Calculated properties

[PBEsol+DMFT] tetragonal CoNi₄ (space group I4/m, no. 87): electronic specific heat coefficient = 136.85 mJ/(mol K²)
[PBEsol+DMFT] orthorhombic TaMo (space group Cmme, no. 67): electronic specific heat coefficient = 3.562 mJ/(mol K²)
[PBEsol+DMFT] tetragonal BeFe₂Si (space group P4/mmm, no. 123): electronic specific heat coefficient = 15.760 mJ/(mol K²)
[PBEsol+DMFT] rhombohedral cobalt (Co) (space group R3̄m, no. 166): electronic specific heat coefficient = 24.70 mJ/(mol K²) [observed: Co (P63/mmc): Sommerfeld coefficient 4.73 mJ/(mol K²) (low-temperature specific heat)]
[PBEsol+DMFT] orthorhombic Mn₃B₄ (space group Immm, no. 71), biaxially strained by +1% in the (010) plane: electronic specific heat coefficient = 69.090 mJ/(mol K²)
[PBEsol+DMFT] orthorhombic Zr₂VAlN₂ (space group Imm2, no. 44), using the Ti₂VAlN₂ cell parameters: electronic specific heat coefficient = 10.842 mJ/(mol K²)
[PBEsol+DMFT] orthorhombic VNb (space group Cmmm, no. 65): electronic specific heat coefficient = 9.782 mJ/(mol K²) [observed: Nb0.5V0.5 (alloy, Im-3m): Sommerfeld coefficient 8.16 mJ/(mol K²)]
[PBEsol+DMFT] orthorhombic CoCuAl₂ (space group Cmme, no. 67), using the IrCuAl₂ cell parameters: electronic specific heat coefficient = 1.348 mJ/(mol K²)
[PBEsol+DMFT] monoclinic Ru₂Ir₃Co₂ (space group C2/m, no. 12): electronic specific heat coefficient = 32.053 mJ/(mol K²)
[PBEsol+DMFT] tetragonal Fe₂InSi (space group P4/mmm, no. 123), using the Fe₂AlSi cell parameters: electronic specific heat coefficient = 17.072 mJ/(mol K²)
[PBEsol+DMFT] CoPd5Cu6Sn4 (space group Fmmm): electronic specific heat coefficient = 41.95 mJ/(mol K²)
[PBEsol+DMFT] tetragonal Co₄Al₃Ge (space group P4/mmm, no. 123): electronic specific heat coefficient = 22.320 mJ/(mol K²)